Task: estimate the r2SCAN+rVV10 result for LaCe$_2$I$_6$ (P$\bar{1}$).
Answer: hole mass m$_h$ along the layers 2.0 m_0, m*$_{DOS}$,h 2.7 m_0, effective density of states in the valence band at 300 K 1.1e+20 cm⁻³, energy separation to the next valence band of the same spin 0.29 eV and energy separation between the spin-up and spin-down valence-band maxima 0.18 eV